## AgAuAl2 (P4mm)
PBEsol results
volume of the unit cell: 65.35 Å³
number of formula units Z: 1

## BLaNi (#61)
r2SCAN results
unit cell volume (Z = 8): 409.9 Å³

## Cu₄MgZn₈ (#139)
r2SCAN results
unit cell volume: 359.6 Å³
number of formula units Z: 2
volume per atom: 13.83 Å³

## BMn₃ (#63)
r2SCAN results
volume of the conventional unit cell (16 atoms): 172.2 Å³

## BiKSr (#129)
rSCAN results
volume of the unit cell (6 atoms): 279.4 Å³

## Ba₂BiIn (#38)
WC results
unit-cell volume: 315.8 Å³
number of atoms in the cell: 8
volume per atom: 39.48 Å³

## Al₂C₂TaTi₃ (#156)
r2SCAN results
unit-cell volume (8 atoms): 111.4 Å³

## F₈GePb₂ (#12)
r2SCAN results
unit cell volume: 343.4 Å³
number of formula units Z: 2